First-principles data

w-BN [No. 186], interstitial copper atom / r2SCAN with HSE06 band edges / luminescence band width at 300 K for capture of a hole by the defect with charge 0 0.55 eV